Simulation summary

With PBE+D3(BJ), we obtain for hexagonal NbSn3S8 (space group P-6m2, #187) a cell volume of 252.4 Å³ and a number of formula units Z of 1.
Calculations on Si2CGe (space group P3m1) with CHGNet 0.3.0 (machine-learned potential) yield a unit cell volume (12 atoms) of 174.8 Å³.
Calculations on monoclinic TiPdPt6 (space group C2/m, #12) with GGA-PBEsol yield a volume of the unit cell of 237.6 Å³, a number of formula units Z of 2 and a volume per atom of 14.85 Å³.
With r²SCAN+rVV10, we obtain for tetragonal Pb4SnS5 (space group I4/mmm, #139) a unit cell volume (Z = 2) of 516.8 Å³ and a volume per atom of 25.84 Å³.
With SevenNet-l3i5 (machine-learned potential), we obtain for orthorhombic Ti2Co7 (space group Fmmm, #69) a unit cell volume of 431.9 Å³ and a number of formula units Z of 4.
With HSE, we obtain for hexagonal Sc2ZrO (space group P6_3/mmc, #194) a cell volume (8 atoms) of 139.1 Å³ and a volume per atom of 17.39 Å³.
With HSE, we obtain for monoclinic Sc2MoC2 (space group C2/c, #15) a unit-cell volume of 277.9 Å³ and a number of atoms in the cell of 20.
With rev-vdW-DF2, we obtain for CuIrBr6 (space group C2/m) a cell volume of 415.9 Å³, a number of formula units Z of 2 and a volume per atom of 25.99 Å³.
Calculations on Ta2VN3 (space group P-6m2) with GGA-PBE yield a cell volume V (6 atoms) of 61.54 Å³.
Calculations on orthorhombic C2H8Mn2N2Se2 (space group Pbca, #61) with r²SCAN+rVV10 yield a unit-cell volume of 761.6 Å³ and a number of atoms in the cell of 64.
With GGA-PBE, we obtain for rhombohedral Ga2PBi (space group R3m, #160) a unit cell volume (hexagonal axes, 12 atoms) of 322.1 Å³.
Calculations on tetragonal zirconium(IV) sulfide (space group I4_1/amd, #141) with MACE-MPA-0 (machine-learned potential) yield a unit cell volume (Z = 4) of 287.8 Å³.